{"formula": "Zr5Sb4", "sg": "P63/mcm", "case": "121Sb Mössbauer spectrum", "xc": "DFT (r2SCAN)", "mean isomer shift δ with respect to InSb [mm/s]": 1.69}
{"formula": "Zr3As2P", "sg": "Immm", "xc": "DFT (r2SCAN)", "lightness (L*)": 70, "CIE 1976 a* coordinate": 0.00, "CIE b*": -2, "chroma in the CIE L*a*b* colour space": 2}
{"formula": "Co2PdGa3", "sg": "P4/mmm", "xc": "DFT (r2SCAN)", "mean ε2 over 800–2500 nm (interband only, no Drude term)": 14}
{"formula": "V₅Si₂P", "sg": "I4/mcm", "xc": "DFT (r2SCAN)", "mean Bader atomic volume of vanadium [Å³]": 10.7, "mean Bader atomic volume of silicon [Å³]": 15.4, "mean Bader atomic volume of phosphorus [Å³]": 18.0}
{"formula": "SrMg₂Ag₃", "sg": "Cmcm", "xc": "DFT (r2SCAN)", "spectral width of the hyperbolic regime [eV]": 0.00, "mean ε2 over 800–2500 nm (interband only, no Drude term)": 43}
{"formula": "BaMnIrO₆", "sg": "P312", "case": "at 600 K", "xc": "r2SCAN+U", "lattice heat conductivity [W/(m K)]": 2.6, "lattice thermal conductivity κ_pure of isotopically pure material [W/(m K)]": 2.6, "lattice thermal conductivity at a grain size of 100 nm [W/(m K)]": 2.3, "thermal diffusivity α (lattice only) [mm²/s]": 1.0, "volumetric heat capacity at constant volume [MJ/(m³ K)]": 2.64, "heat-capacity-weighted anharmonic phonon linewidth as a percentage of frequency": 2.4}
{"formula": "MnCr₂Se₄", "sg": "C2/m", "xc": "DFT (r2SCAN)", "average self-force constant of Mn [N/m]": 65, "average self-force constant of Cr [N/m]": 159, "average self-force constant of Se [N/m]": 119}
{"formula": "NbTe", "sg": "P6₃/mmc", "xc": "AM05", "average DOS within approximately ±0.4 eV of the Fermi level [states/eV per atom]": 0.707}
{"formula": "MgAl₂SiN₄", "sg": "I-42m", "case": "point defect Ti_Al", "xc": "DD-RSH-CAM", "remark": "further charges may be stable", "transition level ε(+/0) measured from the VBM [eV]": 3.57}
{"formula": "NpN", "sg": "P6₃/mmc", "xc": "r2SCAN+SOC", "net magnetic moment μ [Bohr magnetons per atom]": 1.7, "experiment": "NpN (NaCl type, Fm-3m): saturation moment per atom 0.7 μB (extrapolated to 0 K)"}
{"formula": "CrV2W3O17", "sg": "P1", "xc": "r2SCAN+rVV10", "average volume per atom [A^3/atom]": 13}
{"formula": "NaTi₂SbO₆", "sg": "P4mm", "xc": "DFT (r2SCAN)", "convex hull distance ΔE_hull [meV per atom]": 43, "cohesive energy Ec [eV/atom]": 5.63, "theoretical density [g/cm³]": 4.38, "formation energy per atom including spin-orbit coupling [eV/atom]": -2.621}
{"formula": "SrCa5Ag6", "sg": "P2/m", "xc": "DFT (r2SCAN)", "Vzz(Sr) [×10²¹ V/m²]": -0.31, "asymmetry parameter of the electric field gradient at Sr": 0.71, "absolute value of eQV_zz/h at the strontium nucleus [MHz]": 2.30, "highest Sr NQR frequency [MHz]": 0.368}
{"formula": "SnTe", "sg": "Pnma", "case": "+0.8% biaxial strain in the (100) plane", "xc": "r2SCAN+rVV10", "E(ε) − E(0) [meV per atom]": 0.881, "average in-plane normal stress (+ tensile, − compressive) [GPa]": 0.552}
{"formula": "IrSbAs", "sg": "P21/c", "case": "O on As's site, in the growth that favours it most", "xc": "r2SCAN with HSE06 band edges", "ΔEf(q = +1) with the Fermi energy at the VBM [eV]": 1.64, "ΔEf(q = 0) with the Fermi energy at the VBM [eV]": 2.61, "ΔEf(q = -1) with the Fermi energy at the VBM [eV]": 2.90}
{"formula": "SO₂Cl₂", "sg": "Fdd2", "xc": "DFT (r2SCAN)", "r2SCAN band gap without spin-orbit coupling [eV]": 4.33}